{"formula": "K2TeSe2", "sg": "Cmc21", "xc": "r2SCAN+rVV10", "incompressibility [GPa]": 20}
{"formula": "trigonal Zr8In2C3N3", "sg": "P-3m1", "case": "V(In)⁰ center, 48 atoms per supercell", "xc": "HISS", "DOS near E_F (about ±0.4 eV) [states/eV per atom]": 0.271}
{"formula": "monoclinic Ba2Cu2PtO6", "sg": "Cm", "xc": "r2SCAN+U", "average Bader volume of Ba [Å3]": 22.7, "average Bader volume of Cu [Å3]": 12.0, "average Bader volume of Pt [Å3]": 12.6, "average Bader volume of O [Å3]": 12.8}
{"formula": "monoclinic RbNa2In3I6", "sg": "C2/m", "xc": "r2SCAN+rVV10", "normalized first moment of the occupied I 5p projected density of states about the VBM [eV]": -2.13}
{"formula": "rhombohedral Ga2Cr7Te16", "sg": "R-3m", "xc": "r2SCAN+rVV10", "net spin moment [μB per atom]": 0.00}
{"formula": "amorphous Al0.5Ti0.5O1.5N0.17 on monolayer WSe2", "xc": "r2SCAN with hybrid band edges", "remark": "a learned potential made the glass; this method failed its lab check", "conduction band offset (insulator relative to the semiconductor) [eV]": 0.276, "valence band offset (barrier for holes) [eV]": 2.832}
{"formula": "rhombohedral SrRhPt2Ga4", "sg": "R-3m", "xc": "r2SCAN", "atomic volume [Å^3/atom]": 18.3}
{"formula": "monoclinic CrTiVS4", "sg": "Cm", "xc": "r2SCAN", "E_f [eV atom⁻¹]": -1.33}
{"formula": "tetragonal Pb3SnTe4", "sg": "P4/mmm", "case": "electron carriers", "xc": "HSE06 with spin–orbit coupling", "maximum PF/τ at 300 K with a Seebeck coefficient of at least 100 μV/K in magnitude [×10¹⁰ W/(m K² s)]": 3.5, "maximum PF/τ at 600 K with a Seebeck coefficient of at least 100 μV/K in magnitude [×10¹⁰ W/(m K² s)]": 15, "maximum PF/τ at 900 K with a Seebeck coefficient of at least 100 μV/K in magnitude [×10¹⁰ W/(m K² s)]": 51}
{"formula": "rhombohedral ZnIn4N4S", "sg": "R3m", "xc": "PBEsol", "lowest optical phonon frequency at Γ (imaginary shown as negative) [cm-1]": 42.16}
{"formula": "BeZn2S3", "sg": "P3m1", "xc": "GLLB-SC", "hole effective mass (harmonic mean over directions) [m_0]": 0.479}
{"formula": "LaAg5F8", "sg": "I-4m2", "xc": "r2SCAN", "shear modulus G [GPa]": 8.7, "Young's modulus of elasticity [GPa]": 25.2, "Poisson's ratio σ": 0.44, "density [g/cm3]": 6.45, "bulk modulus (K) [GPa]": 73.1, "universal anisotropy": 1.9}
{"formula": "Ba2CaS3", "sg": "Immm", "case": "Ca 2p3/2 core level", "xc": "HSE06", "core-level binding energy referenced to the VBM [eV]": 344.46}
{"formula": "tetragonal gallium vanadate", "sg": "I-4", "case": "electron carriers", "xc": "r2SCAN with spin–orbit coupling", "Seebeck coefficient α for a doping density of 1e+18/cm³ at 600 K [μV K⁻¹]": -683, "Seebeck coefficient α for a doping density of 1e+19/cm³ at 600 K [μV K⁻¹]": -485, "Seebeck coefficient α for a doping density of 1e+20/cm³ at 600 K [μV K⁻¹]": -290, "Seebeck coefficient α for a doping density of 1e+21/cm³ at 600 K [μV K⁻¹]": -119}
{"formula": "monoclinic Tl3Ac2PuSe6", "sg": "C2/m", "xc": "r2SCAN+rVV10", "effective density of states at the valence band edge at 300 K [per cm³]": 5e+20, "energy separation to the next valence band of the same spin [eV]": 0.00, "separation of the valence-band edges of the two spin channels [eV]": 0.19}
{"formula": "hexagonal UAl26B54", "sg": "P6/mmm", "case": "spin polarization neglected", "xc": "r2SCAN", "E_f [eV atom⁻¹]": -0.03}